cobalt-hafnium-boron metallic glass (70 at.% Co, 16 at.% Hf and 14 at.% B); r2SCAN (remark: a learned potential made the glass); phonon heat capacity C_v(500 K) in the harmonic approximation: 0.334 J/g·K; phonon heat capacity C_v(600 K) in the harmonic approximation: 0.338 J/g·K
molybdenum-aluminum-boron metallic glass (46 at.% Mo, 20 at.% Al and 34 at.% B); r2SCAN (remark: a learned potential made the glass); phonon heat capacity C_v(100 K) in the harmonic approximation: 0.170 J/g·K; phonon heat capacity C_v(150 K) in the harmonic approximation: 0.252 J/g·K; phonon heat capacity C_v(200 K) in the harmonic approximation: 0.308 J/g·K; phonon heat capacity C_v(250 K) in the harmonic approximation: 0.348 J/g·K; phonon heat capacity C_v(300 K) in the harmonic approximation: 0.375 J/g·K; phonon heat capacity C_v(400 K) in the harmonic approximation: 0.409 J/g·K
amorphous germanium-antimony-tellurium-selenium (24 at.% Ge, 43 at.% Sb, 7 at.% Te and 26 at.% Se); r2SCAN+rVV10 (remark: a learned potential made the glass); phonon heat capacity C_v(100 K) in the harmonic approximation: 0.191 J/g·K; phonon heat capacity C_v(150 K) in the harmonic approximation: 0.220 J/g·K; phonon heat capacity C_v(200 K) in the harmonic approximation: 0.232 J/g·K; phonon heat capacity C_v(250 K) in the harmonic approximation: 0.239 J/g·K; phonon heat capacity C_v(300 K) in the harmonic approximation: 0.242 J/g·K; phonon heat capacity C_v(400 K) in the harmonic approximation: 0.246 J/g·K
amorphous B33Si31Ca27Al9 oxide; r2SCAN+rVV10 (remark: a learned potential made the glass); phonon heat capacity C_v(100 K) in the harmonic approximation: 0.303 J/g·K; phonon heat capacity C_v(150 K) in the harmonic approximation: 0.459 J/g·K; phonon heat capacity C_v(200 K) in the harmonic approximation: 0.585 J/g·K; phonon heat capacity C_v(250 K) in the harmonic approximation: 0.689 J/g·K; phonon heat capacity C_v(300 K) in the harmonic approximation: 0.776 J/g·K; phonon heat capacity C_v(400 K) in the harmonic approximation: 0.907 J/g·K